Simulation summary

PBE0 gives cubic CuNbF6 (Fm-3m) a unit-cell volume of 564.8 Å³ and a number of atoms in the cell of 32.
r²SCAN gives cubic Mn3Ir (Pm-3m) (remark: doubtful) a unit-cell volume (4 atoms) of 59.89 Å³.
PW91 gives fcc nickel (remark: doubtful) a unit-cell volume of 43.35 Å³, a number of atoms in the cell of 4 and a volume per atom of 10.84 Å³.
r²SCAN gives γ-lithium beryllium silicate a unit-cell volume (Z = 4) of 287.7 Å³.
r2SCAN+D3(BJ)-ATM+SOC predicts that In2TeS4 (C2/m) has a unit-cell volume of 368.4 Å³, a number of atoms in the cell of 14 and a volume per atom of 26.32 Å³.
r²SCAN gives tetragonal TaWSi4 (P4/mmm) a unit-cell volume of 83.52 Å³, a number of formula units Z of 1 and a volume per atom of 13.92 Å³.
r²SCAN predicts that MgLu2GeO6 (R3) has a unit-cell volume (hexagonal axes, Z = 3) of 332.4 Å³.
HSE gives triclinic Sr4Be4(PO4)4(OH)3F (P1) a unit-cell volume of 394.4 Å³ and a number of formula units Z of 1.
r2SCAN+rVV10 predicts that triclinic BaGa2SiSe6 (P1) has a unit-cell volume of 261.8 Å³ and a number of formula units Z of 1.
r2SCAN+rVV10 predicts that tetragonal AgBa2InO4 (P4/mmm) has a unit-cell volume (8 atoms) of 146.8 Å³ and a volume per atom of 18.35 Å³.
mBEEF gives LiSrZnF6 (P312) a unit-cell volume of 122.2 Å³ and a number of formula units Z of 1.
r²SCAN predicts that TlIn2GaTe4 (I222) has a unit-cell volume of 521.4 Å³, a number of formula units Z of 2 and a volume per atom of 32.59 Å³.